With HSE06 hybrid DFT, we obtain for the VTa<sub>2</sub>NbC<sub>4</sub> (11-20) surface (space group R3m) (film thickness 6.2 Å) (remark: doubtful: it includes the strain energy of another functional's geometry) a surface energy of 3.39 J/m².
Calculations on the α-magnesium pyrophosphate (010) surface (outermost layer Mg, subsurface Mg and 2 O) with r2SCAN meta-GGA yield a surface energy of 1.11 J/m².
With r2SCAN meta-GGA, we obtain for the Y<sub>2</sub>Ti<sub>3</sub>O<sub>7</sub>S<sub>2</sub> (011) surface (space group Amm2) a surface energy of 1.06 J/m².
With r2SCAN+U, we obtain for the YCuO<sub>3</sub> (301) surface (space group Pnma) (remark: may be polar) a surface energy of 1.34 J/m².
Calculations on the RbZnP (11-22) surface (space group P6<sub>3</sub>/mmc) with r2SCAN meta-GGA yield a surface energy of 0.45 J/m².
With r2SCAN meta-GGA, we obtain for the (010) face of calcium magnesium metasilicate (CaMgSi<sub>2</sub>O<sub>6</sub>) (space group C2/c) (outermost layer Mg, subsurface 2 O) a surface energy of 1.13 J/m².
With r2SCAN meta-GGA, we obtain for the (411) surface of MgCu8 (space group I4/mmm) a surface energy of 1.55 J/m².
With PET-OMat-S (machine-learned potential), we obtain for the Ag<sub>2</sub>Sn (100) surface (space group I4/mmm) (film thickness 3.6 Å) a surface energy of 0.61 J/m².